DFT results

| compound | space group | functional | remark | result |
|---|---|---|---|---|
| AlVF6 | R-3 | r²SCAN+U | the magnetic order is undecided | magnetic moment 2.0 μB/formula unit |
| orthorhombic ReWZr | Imma, no. 74 | r2SCAN | - | magnetic moment per formula unit 0.00 μB |
| chalcopyrite silver gallium sulfide | I-42d, no. 122 | HSE06+D3 | - | magnetic moment 0.00 μB/formula unit |
| AuAlSiTe4 | I-4 | HSE06+D3 | - | net moment per formula unit 0.00 μB |
| YMgCo2Ni2 | Imm2 | r2SCAN | - | total magnetic moment 3.41 μB per formula unit |
| tetragonal O6PtRhSn | P42nm, no. 102 | r2SCAN | - | magnetic moment 0.00 μB per formula unit |
| orthorhombic Ca2PbO4 (calcium plumbate) | Pbam, no. 55 | r²SCAN+rVV10 | - | magnetic moment 0.00 μB/formula unit |
| cubic Fe7Ge | Fm-3m, no. 225 | r2SCAN | - | magnetic moment 18.86 μB/formula unit |